{"compound": "gamma-GaSe", "space_group": "R3m", "system": "sheet, 3 layers", "method": "r2SCAN+D3(BJ)", "cleaving energy [J/m2]": 0.27}
{"compound": "TlEuI3", "space_group": "Cmcm, No. 63", "method": "r2SCAN+rVV10", "formation enthalpy [eV/atom]": -1.40}
{"compound": "TaSb2", "space_group": "C2/m", "method": "DFT-PBE", "formation enthalpy [eV/atom]": -0.14}
{"compound": "AuCu3-type YIn3", "space_group": "Pm-3m, No. 221", "method": "PBEsol, Reuss's bound at 300 K", "PBEsol Reuss bulk modulus K_R at room temperature [GPa]": 58.7}
{"compound": "Hg2ZnF4", "space_group": "C2/c", "method": "r2SCAN+rVV10", "net spin moment [μ_B/atom]": 0.00}
{"compound": "Gd2Ni2Al", "space_group": "Immm", "method": "DFT-r2SCAN", "ρ [g cm⁻³]": 8.05, "energy relative to the most stable decomposition products [meV/atom]": -12, "E_coh per atom [eV/atom]": 4.65, "Fermi-level density of states [per eV per atom]": 0.71}
{"compound": "Hg2O", "space_group": "P-3m1, No. 164", "method": "r2SCAN+rVV10", "theoretical E_gap [eV]": 0.00}
{"compound": "Zn4TeSe3", "space_group": "P-43m", "method": "DFT (LDA)", "remark": "doubtful", "average ε_∞": 8.225, "mean long-wavelength refractive index": 2.868}
{"compound": "Co3RuAs12", "space_group": "R-3, No. 148", "method": "a learned potential, quasi-harmonic to first order, on a structure that the potential relaxed and DFT didn't", "average linear thermal expansion coefficient at room temperature (machine-learning potential) [ppm/K]": 7.1, "average linear CTE (300–1000 K, MLIP) [ppm/K]": 7.6, "Grüneisen parameter γ at room temperature (MLIP)": 1.22, "thermal pressure coefficient at room temperature from a machine-learning potential [MPa/K]": 2.62, "lattice thermal expansion coefficient (1/a)(da/dT) at room temperature with an ML potential [ppm/K]": 6.9, "linear thermal expansivity parallel to b at room temperature (machine-learned force field) [ppm/K]": 6.9}
{"compound": "LiMnSb", "space_group": "P4/nmm, No. 129", "method": "DFT-HSE06", "theoretical minimum direct band gap [eV]": 1.54}
{"compound": "CsCl-type MgAu", "method": "DFT-PBEsol", "near-Fermi-level density of states (DOS, window half-width ≈ 0.2 eV) [states/eV per atom]": 0.271, "⟨v_F⟩ [10⁵ m/s]": 13.05, "isotropic shear modulus μ (Hill approximation) [GPa]": 33.12, "E_Hill [GPa]": 88.86, "C11 [GPa]": 111.8, "C12 [GPa]": 84.09}
{"compound": "ScHf2TaO8", "space_group": "I-4, No. 82", "system": "+3% biaxial strain parallel to (001)", "method": "DFT-PBEsol", "static k value": 80.8}